Calculations on V4La11O26 (P-1, triclinic) with HSE yield an electron mass in the lightest direction of 8.3 m_e, an electron density of states mass of 6.9 m_e, an effective density of conduction states at 300 K of 4.5e+20 per cm³, a hole mass of 21 m_e, a hole mass in the lightest direction of 8.9 m_e and a hole density of states mass of 5.9 m_e.